Cd2Hg2SSe2Te [Pm, No. 6]
functional: GGA-PBEsol
conventional cell volume: 231.6 Å³
number of formula units Z: 1